FeCo3Ni3 in P63/m by HSE06 => net magnetic moment 10.48 μB/formula unit
Sr5In4 in Pnma by r2SCAN (remark: the magnetic order is undecided) => net magnetic moment 0.27 μB/formula unit
Co8Al3Si5 in P1 by r2SCAN (remark: another spin order may be lower) => net magnetic moment 4.75 μB/formula unit
LiCa2YMg2S6 in C2/m by r2SCAN+rVV10 => net magnetic moment 0.00 μB/formula unit
Co3Ni5 in P4/mmm by r2SCAN (remark: another spin order may be lower) => net magnetic moment 9.01 μB/formula unit
Na2HgSn in P63/mmc by r2SCAN => net magnetic moment 0.00 μB/formula unit
Cs4NpS4 in I-42m by r2SCAN+rVV10 => net magnetic moment 0.00 μB/formula unit
NbMn2Ni9 in P4/mmm by r2SCAN (remark: the magnetic order is undecided) => net magnetic moment 11.3 μB/formula unit